{"formula": "ZrSc2", "sg": "R32", "xc": "DFT (r2SCAN)", "states at the Fermi level [per eV per atom]": 1.12}
{"formula": "W2ScYC3", "sg": "Cm", "xc": "DFT (r2SCAN)", "states at the Fermi level [per eV per atom]": 0.24}
{"formula": "PuTl6O12", "sg": "R-3", "xc": "DFT (r2SCAN)", "states at the Fermi level [per eV per atom]": 0.085}
{"formula": "Rh2Mg4Y", "sg": "P42/mnm", "xc": "DFT (r2SCAN)", "states at the Fermi level [per eV per atom]": 0.52}